{"compound": "Tm₆IO₁₂", "space_group": "R3̄, no. 148", "method": "DFT-HSE06", "remark": "4f moments left out", "maximum absolute local magnetic moment on O (atomic-sphere integration) [Bohr magnetons]": 0.13, "maximum absolute local magnetic moment on I (atomic-sphere integration) [Bohr magnetons]": 0.11}
{"compound": "TlMn(CO₃)₂", "space_group": "P1̄, no. 2", "method": "DFT-HSE06", "maximum absolute local magnetic moment on Mn (atomic-sphere integration) [Bohr magnetons]": 3.40}
{"compound": "Ba2Bi2CuMgF14", "space_group": "C2/c", "method": "DFT-HSE06", "maximum absolute local magnetic moment on Cu (atomic-sphere integration) [Bohr magnetons]": 0.82}
{"compound": "NpV₂O₆", "space_group": "C2/m, no. 12", "method": "DFT-HSE06", "maximum absolute local magnetic moment on Np (atomic-sphere integration) [Bohr magnetons]": 2.64, "maximum absolute local magnetic moment on V (atomic-sphere integration) [Bohr magnetons]": 0.81}